{"formula": "K2Sc2HfS6", "sg": "C2/m", "xc": "r2SCAN shifted to the HSE06 gap", "zero-frequency electronic refractive index": 2.29, "high-frequency relative permittivity": 5.24, "index of refraction at 589 nm": 2.44, "Δn(λ → ∞)": 0.208, "optical birefringence at 589 nm": 0.286, "Abbe number (νd)": 10}
{"formula": "Rb₄H₂S", "sg": "I4₁/amd", "xc": "r2SCAN+rVV10 shifted to the HSE06 gap", "zero-frequency electronic refractive index": 1.69, "high-frequency relative permittivity": 2.87, "index of refraction at 589 nm": 1.75, "Δn(λ → ∞)": 0.033, "optical birefringence at 589 nm": 0.044, "Abbe number (νd)": 15}
{"formula": "In2ZrCl5F", "sg": "I4mm", "xc": "r2SCAN+rVV10 shifted to the HSE06 gap", "zero-frequency electronic refractive index": 2.03, "high-frequency relative permittivity": 4.12, "index of refraction at 589 nm": 2.11, "Δn(λ → ∞)": 0.012, "optical birefringence at 589 nm": 0.012, "Abbe number (νd)": 18}
{"formula": "RuZrI₆", "sg": "P31m", "xc": "r2SCAN+rVV10 shifted to the HSE06 gap", "zero-frequency electronic refractive index": 2.43, "high-frequency relative permittivity": 5.92, "index of refraction at 589 nm": 2.67, "Δn(λ → ∞)": 0.262, "optical birefringence at 589 nm": 0.377, "threshold energy for direct absorption of 1 per micrometer [eV]": 2.62}
{"formula": "YCN₂F", "sg": "P2₁/m", "xc": "r2SCAN shifted to the HSE06 gap", "zero-frequency electronic refractive index": 1.96, "high-frequency relative permittivity": 3.85, "index of refraction at 589 nm": 2.01, "Δn(λ → ∞)": 0.592, "optical birefringence at 589 nm": 0.648, "Abbe number (νd)": 31}
{"formula": "PaThN₃", "sg": "Pnma", "xc": "r2SCAN shifted to the HSE06 gap", "zero-frequency electronic refractive index": 2.77, "high-frequency relative permittivity": 7.65, "index of refraction at 589 nm": 2.93, "Δn(λ → ∞)": 0.115, "optical birefringence at 589 nm": 0.133, "Abbe number (νd)": 14}
{"formula": "Li2Mg3PuO6", "sg": "C2/m", "xc": "r2SCAN shifted to the HSE06 gap", "zero-frequency electronic refractive index": 1.82, "high-frequency relative permittivity": 3.30, "index of refraction at 589 nm": 1.84, "Δn(λ → ∞)": 0.072, "optical birefringence at 589 nm": 0.080, "Abbe number (νd)": 45}
{"formula": "YPbRbCl₆", "sg": "P-31c", "xc": "r2SCAN shifted to the HSE06 gap + SOC", "zero-frequency electronic refractive index": 1.75, "high-frequency relative permittivity": 3.07, "index of refraction at 589 nm": 1.79, "Δn(λ → ∞)": 0.050, "optical birefringence at 589 nm": 0.058, "Abbe number (νd)": 25}